| compound | symmetry | case | method | remark | result |
|---|---|---|---|---|---|
| zuktamrurite (FeP2) | - | substitutional silicon on the phosphorus site | r²SCAN with HSE06 band edges | - | zero-phonon energy for electron capture at a centre of charge 0 0.88 eV; reorganization energy for electron capture by the q = 0 defect 0.14 eV; average phonon energy for electron capture in charge state 0 52 meV; S (Huang–Rhys, lower bound) for e⁻ capture at q = 0 2.7; configuration-coordinate crossing-point barrier for electron capture by the 0 charge state 0.96 eV; free-to-bound emission peak (radiative electron capture, initial q = 0) 0.74 eV |
| C6H4Ag2N2O5 | P2_1/c | hydrogen vacancy defect, reduced coordinates (0.16, 0.51, 0.37), position 4e | r²SCAN+rVV10 with HSE06 band edges | - | zero-phonon energy for hole capture at a centre of charge -1 1.57 eV |
| spinel In2O4Zn | Fd-3m | substitutional manganese on the zinc site | r²SCAN with HSE06 band edges | further charges may be stable; Its formation energy is below zero at every Fermi level, so either the crystal takes up this defect in bulk, or a competing phase that would limit it isn't listed | zero-phonon energy for hole capture at a centre of charge 0 1.58 eV |
| Y2ZnS4 | Pnma | Zn on Y's site, site 4a at 0 0 0 | r²SCAN with HSE06 band edges | - | zero-phonon energy for electron capture at a centre of charge 0 2.66 eV; reorganization energy for electron capture by the q = 0 defect 0.61 eV; average phonon energy for electron capture in charge state 0 23 meV; S (Huang–Rhys, lower bound) for e⁻ capture at q = 0 26.3; configuration-coordinate crossing-point barrier for electron capture by the 0 charge state 1.71 eV; free-to-bound emission peak (radiative electron capture, initial q = 0) 2.05 eV |
| Ga3LaO7Sr | Cmm2 | gallium vacancy defect, reduced coordinates (0, 0.36, 0.54), position 4e | r²SCAN with HSE06 band edges | - | zero-phonon energy for hole capture at a centre of charge -3 2.53 eV; avg. phonon energy (h⁺ capture at q = -3) 30 meV; luminescence band maximum for radiative capture of a hole by the defect with charge -3 1.57 eV |
| O11Se2V2 | C2/c | substitutional molybdenum on the vanadium site | r²SCAN with HSE06 band edges | - | zero-phonon energy for hole capture at a centre of charge 0 2.85 eV; lattice reorganization energy λ (h⁺ capture, initial q = 0) 0.58 eV; avg. phonon energy (h⁺ capture at q = 0) 96 meV; lower bound on the Huang–Rhys factor S for hole capture in charge state 0 6.0; luminescence band maximum for radiative capture of a hole by the defect with charge 0 2.27 eV |
| InBr3 | R-3 | S on Br's site | r²SCAN+rVV10 with HSE06 band edges | - | zero-phonon energy for electron capture at a centre of charge 0 1.94 eV; reorganization energy for electron capture by the q = 0 defect 0.64 eV; average phonon energy for electron capture in charge state 0 23 meV; S (Huang–Rhys, lower bound) for e⁻ capture at q = 0 28.0; configuration-coordinate crossing-point barrier for electron capture by the 0 charge state 0.66 eV; free-to-bound emission peak (radiative electron capture, initial q = 0) 1.30 eV |
| BaO3Si | P2_12_12_1 | barium vacancy defect | r²SCAN with HSE06 band edges | further charges may be stable | zero-phonon energy for electron capture at a centre of charge -1 4.43 eV; reorganization energy for electron capture by the q = -1 defect 1.44 eV; average phonon energy for electron capture in charge state -1 71 meV; configuration-coordinate crossing-point barrier for electron capture by the -1 charge state 1.55 eV; free-to-bound emission peak (radiative electron capture, initial q = -1) 2.99 eV; emission FWHM at 300 K for electron capture in charge state -1 0.80 eV |